| Crystal | Symmetry | Functional | Total spin moment [μB per formula unit] |
|---|---|---|---|
| Zr4CoCu3Si4As4 | P-42m | DFT-r2SCAN | 1.68 |
| ZnGaON | Pmc2_1 | DFT-r2SCAN | 0.00 |